DFT results

Task: estimate the PBEsol+DMFT result for MnAl2Si (P6_3/mmc, no. 194).
Answer: maximum long-time d-shell magnetic moment in the paramagnetic phase 0.254 Bohr magnetons, largest instantaneous d-shell magnetic moment 1.827 Bohr magnetons and QP mass enhancement 1.273

Task: estimate the PBEsol+DMFT result for GdMnCo4 (F-43m, no. 216) (remark: not the ground state).
Answer: maximum long-time d-shell magnetic moment in the paramagnetic phase 3.809 Bohr magnetons and largest instantaneous d-shell magnetic moment 3.916 Bohr magnetons

Task: estimate the PBEsol+DMFT result for CoPd2 (C2/m).
Answer: maximum long-time d-shell magnetic moment in the paramagnetic phase 1.776 Bohr magnetons and largest instantaneous d-shell magnetic moment 1.968 Bohr magnetons

Task: estimate the PBEsol+DMFT result for Fe3Co4NiB4 (Cmm2).
Answer: maximum long-time d-shell magnetic moment in the paramagnetic phase 1.262 Bohr magnetons and largest instantaneous d-shell magnetic moment 2.080 Bohr magnetons

Q: What does PBEsol+DMFT give for B20 chromium monogermanide (P2_13, no. 198)?
A: The maximum long-time d-shell magnetic moment in the paramagnetic phase is 0.905 Bohr magnetons, the largest instantaneous d-shell magnetic moment is 2.191 Bohr magnetons and the QP mass enhancement is 1.962.

Q: What does PBEsol+DMFT give for Ba2RuAgC (P4/mmm, no. 123)?
A: The maximum long-time d-shell magnetic moment in the paramagnetic phase is 0.191 Bohr magnetons, the largest instantaneous d-shell magnetic moment is 1.428 Bohr magnetons and the QP mass enhancement is 1.124.

Q: What does PBEsol+DMFT give for Co2Pt2Cu3 (R3m, no. 160)?
A: The maximum long-time d-shell magnetic moment in the paramagnetic phase is 1.584 Bohr magnetons and the largest instantaneous d-shell magnetic moment is 1.862 Bohr magnetons.

Task: estimate the PBEsol+DMFT result for Sc3HfCo4 (Pmmm, no. 47) (biaxially strained by +1.5% in the (001) plane, cell otherwise fixed).
Answer: maximum long-time d-shell magnetic moment in the paramagnetic phase 0.292 Bohr magnetons, largest instantaneous d-shell magnetic moment 1.437 Bohr magnetons and QP mass enhancement 1.549

Q: What does PBEsol+DMFT give for WPtNi2Ge2 (P4mm, no. 99)?
A: The maximum long-time d-shell magnetic moment in the paramagnetic phase is 0.071 Bohr magnetons, the largest instantaneous d-shell magnetic moment is 0.981 Bohr magnetons and the QP mass enhancement is 1.140.

Q: What does PBEsol+DMFT give for a neutral Mo vacancy defect (site 2 of 2) in WMo2SnS8 (P3m1, no. 156) (36 atoms/cell)?
A: The maximum long-time d-shell magnetic moment in the paramagnetic phase is 0.069 Bohr magnetons and the largest instantaneous d-shell magnetic moment is 1.754 Bohr magnetons.

Task: estimate the PBEsol+DMFT result for LiSrCuF6 (P312, no. 149).
Answer: maximum long-time d-shell magnetic moment in the paramagnetic phase 1.791 Bohr magnetons and largest instantaneous d-shell magnetic moment 1.840 Bohr magnetons

Task: estimate the PBEsol+DMFT result for YMnCuAs2 (I-4m2, no. 119) (with the lattice vectors of YMnCuP2).
Answer: maximum long-time d-shell magnetic moment in the paramagnetic phase 1.746 Bohr magnetons and largest instantaneous d-shell magnetic moment 2.394 Bohr magnetons

Task: estimate the PBEsol+DMFT result for palladium monogermanide (P2_13, no. 198).
Answer: maximum long-time d-shell magnetic moment in the paramagnetic phase 0.016 Bohr magnetons, largest instantaneous d-shell magnetic moment 0.758 Bohr magnetons and QP mass enhancement 1.016

Q: What does PBEsol+DMFT give for Ba2CoAuN (P4/mmm, no. 123) ((001) in-plane biaxial strain of +1%)?
A: The maximum long-time d-shell magnetic moment in the paramagnetic phase is 1.244 Bohr magnetons, the largest instantaneous d-shell magnetic moment is 1.872 Bohr magnetons and the QP mass enhancement is 3.363.

Q: What does PBEsol+DMFT give for Ti5B3Si2 (C2/m, no. 12)?
A: The maximum long-time d-shell magnetic moment in the paramagnetic phase is 0.096 Bohr magnetons, the largest instantaneous d-shell magnetic moment is 1.566 Bohr magnetons and the QP mass enhancement is 1.091.

Task: estimate the PBEsol+DMFT result for NiCo6Ge (P-6m2).
Answer: maximum long-time d-shell magnetic moment in the paramagnetic phase 0.657 Bohr magnetons, largest instantaneous d-shell magnetic moment 1.556 Bohr magnetons and QP mass enhancement 2.051

Q: What does PBEsol+DMFT give for MoNi3 (Pm-3n, no. 223)?
A: The maximum long-time d-shell magnetic moment in the paramagnetic phase is 0.092 Bohr magnetons, the largest instantaneous d-shell magnetic moment is 1.797 Bohr magnetons and the QP mass enhancement is 1.256.

Q: What does PBEsol+DMFT give for Ni5MgAs (P4/mmm, no. 123)?
A: The maximum long-time d-shell magnetic moment in the paramagnetic phase is 0.178 Bohr magnetons, the largest instantaneous d-shell magnetic moment is 0.967 Bohr magnetons and the QP mass enhancement is 1.575.

Task: estimate the PBEsol+DMFT result for YRu3AlP (P-6m2, no. 187).
Answer: maximum long-time d-shell magnetic moment in the paramagnetic phase 0.188 Bohr magnetons, largest instantaneous d-shell magnetic moment 1.466 Bohr magnetons and QP mass enhancement 1.241

Task: estimate the PBEsol+DMFT result for Pd2Ni (I4/mmm, no. 139).
Answer: maximum long-time d-shell magnetic moment in the paramagnetic phase 0.701 Bohr magnetons and largest instantaneous d-shell magnetic moment 1.065 Bohr magnetons

Task: estimate the PBEsol+DMFT result for InNbCl5 (Imma, no. 74).
Answer: maximum long-time d-shell magnetic moment in the paramagnetic phase 0.713 Bohr magnetons, largest instantaneous d-shell magnetic moment 1.659 Bohr magnetons and QP mass enhancement 1.772

Task: estimate the PBEsol+DMFT result for CoNi5Cu10 (Cmmm, no. 65).
Answer: maximum long-time d-shell magnetic moment in the paramagnetic phase 1.335 Bohr magnetons, largest instantaneous d-shell magnetic moment 1.710 Bohr magnetons and QP mass enhancement 2.617

Q: What does PBEsol+DMFT give for Fe3Ni (P4/mmm, no. 123)?
A: The maximum long-time d-shell magnetic moment in the paramagnetic phase is 2.217 Bohr magnetons and the largest instantaneous d-shell magnetic moment is 2.571 Bohr magnetons.

Q: What does PBEsol+DMFT give for Ru2Co5 (R-3m)?
A: The maximum long-time d-shell magnetic moment in the paramagnetic phase is 0.942 Bohr magnetons, the largest instantaneous d-shell magnetic moment is 1.675 Bohr magnetons and the QP mass enhancement is 2.263.